Calculated properties

- BaPtTe in P63mc: DFT-PBE net moment 0.00 μB/atom
- wurtzite BeS: DFT-PBEsol computed band gap 3.45 eV; vs measured: BeS (F-43m): band gap = 5.5 eV
- trigonal TaTi₂C₃ (tantalum titanium carbide) in P3̄m1, no. 164: DFT-r2SCAN energy of formation -0.99 eV/atom
- tetragonal INaS₄ in I4₁/amd, no. 141: PBE+D4 computed band gap 0.00 eV